DFT results

r²SCAN gives Ni7P3 (R-3) a reflectance at 450 nm of 43 %, a reflectance at 550 nm of 48 %, a reflectance at 633 nm of 55 % and a reflectance at 650 nm of 56 %.
r²SCAN gives Ba3MoO6 (C2/m) a Fröhlich polaron constant α of conduction electrons of 3.03, a polaron binding energy E_pol (electron) of 183 meV, an electron polaron effective mass of 1.8 m₀, a Fröhlich polaron coupling constant for holes of 4.36, a binding energy E_pol of a hole polaron of 268 meV and a h⁺ polaron eff. mass of 5.7 m₀.
HSE06 gives BaHf4S8 (R-3m) a theoretical band gap E_g of 0.0 eV.
r²SCAN predicts that LiCuPdCl6 (P42nm) has a valence-band separation E_v1 − E_v2 within the VBM spin channel of 0.00 eV.
r²SCAN predicts that KBa4Ti5O14F (P4/mmm) has a mean atomic volume of 13 A^3/atom.
r²SCAN gives V2RhC (P63/mmc) a mass density of 7.92 g cm⁻³, a signed distance to the hull of all other phases (positive above) of 14 meV atom⁻¹, a crystal binding energy relative to isolated atoms of 6.15 eV per atom and a D(E_F) of 0.77 per eV per atom.
r²SCAN+rVV10 shifted to the HSE06 gap gives 2H-CrS2 a theoretical excess of the optical onset over the energy gap of 0.12 eV, a direct absorption onset at α = 10 μm⁻¹ of 1.17 eV, a direct-transition absorption coefficient α(589 nm) of 8.5 per μm and a photovoltaic efficiency limit of a 0.5 μm film from direct optical transitions of 28.6 %.
HSE06 gives La(SH)S (P21/m) a theoretical minimum direct band gap of 3.42 eV and a theoretical fundamental gap including spin–orbit effects of 3.40 eV.